a-Si₇.₅Zr₆.₁Zn₂Te₁₈.₄O₆₆ / r2SCAN+rVV10 (remark: a learned potential made the glass) / average BEC of O -2.05 e / average BEC of Si 3.68 e / average BEC of Te 3.97 e / average BEC of Zn 2.20 e / average BEC of Zr 5.05 e
a-Si–Al–O–N (31.8 at.% Si, 9 at.% Al, 23.7 at.% O and 35.5 at.% N) / r2SCAN+rVV10 (remark: a learned potential made the glass) / average BEC of Al 2.84 e / average BEC of N -2.28 e / average BEC of O -1.95 e / average BEC of Si 3.22 e